At the vdW-DF-C09 level, As$_2$HfMgTi$_2$ (I4mm, tetragonal) shows an enthalpy of formation of -0.68 eV/atom.